First-principles data

r2SCAN meta-GGA predicts that marcasite iron ditelluride has an electron density of states mass of 2.6 m_e, an effective density of conduction states at 300 K of 1e+20 per cm³, a distance to the next conduction band of 0.00 eV, a hole mass of 0.48 m_e, a hole density of states mass of 0.76 m_e and an effective density of valence states at 300 K of 1.7e+19 per cm³.

r²SCAN+rVV10 gives ordered NaSr$_{0.5}$Ca$_{0.5}$Cl$_3$ (R3) an electron density of states mass of 0.43 m_e, an effective density of conduction states at 300 K of 7.1e+18 per cm³, a distance to the next conduction band of 0.97 eV, a hole mass of 6.8 m_e, a hole density of states mass of 5.8 m_e and an effective density of valence states at 300 K of 3.5e+20 per cm³.